Computed values

Within r2SCAN, calcium cadmium oxide (CaCdO2) (space group P4/mmm) is found to have a cell volume V (4 atoms) of 53.40 Å³. Within MACE-MPA-0 (machine-learned potential), CrMnB8 (space group C2/m) is found to have a conventional cell volume of 149.3 Å³ and a number of atoms in the cell of 20. HfAuAl intermetallic (space group R3m) was studied in r2SCAN, where its unit cell volume (hexagonal axes, 27 atoms) equals 519.8 Å³. β-PdH was studied in PBE0, where its conventional cell volume (Z = 4) equals 68.56 Å³. Zr2PTe2 (space group R-3m) was studied in r²SCAN+rVV10, where its volume of the conventional unit cell (hexagonal axes) equals 377.4 Å³, its number of atoms in the cell equals 15 and its volume per atom equals 25.16 Å³. CoAl intermetallic (space group P213) was studied in PET-OMAD-S (machine-learned potential), where its unit cell volume equals 93.70 Å³ and its number of formula units Z equals 4. 1:2 ordered perovskite Ba3MgTa2O9 was studied in optB86b-vdW, where its unit cell volume equals 205.5 Å³, its number of formula units Z equals 1 and its volume per atom equals 13.70 Å³. Within r²SCAN+rVV10, Mo2Sb2O11 (space group R-3m) is found to have a unit cell volume (hexagonal axes) of 674.1 Å³ and a number of formula units Z of 3.